First-principles data

At the DFT-r2SCAN level, AgPt in P$\bar{6}$m2, No. 187 shows a volume of the unit cell (Z = 1) of 32.22 Å³.
At the DFT-r2SCAN level, SrZn3Al2 in Cmmm shows a cell volume (Z = 2) of 227.3 Å³.
At the r²SCAN+U level, Ca$_4$Fe$_{14}$O$_{25}$ in R32, No. 155 shows a unit-cell volume (hexagonal axes, 129 atoms) of 1490 Å³ and a volume per atom of 11.55 Å³.
At the DFT-HSE06 level, Na$_2$O$_6$TeW in P2$_1$3, No. 198 shows a unit cell volume (Z = 4) of 603.2 Å³.
According to r²SCAN+U, Cl$_6$K$_2$MnPd in P2$_1$/c, No. 14 has a volume of the conventional unit cell of 488.8 Å³ and a number of atoms in the cell of 20.
According to DFT-PBEsol, Al$_2$Ru in I4/mmm, No. 139 has a cell volume V of 82.10 Å³, a number of atoms in the cell of 6 and a volume per atom of 13.68 Å³.
According to r²SCAN+rVV10, SnHfSi2O8 in Cmmm has a volume of the unit cell of 238.7 Å³ and a number of atoms in the cell of 24.
According to DFT-r2SCAN, titanite-type CaGe$_2$O$_5$ in C2/c, No. 15 has a volume of the conventional unit cell of 364.8 Å³ and a number of formula units Z of 4.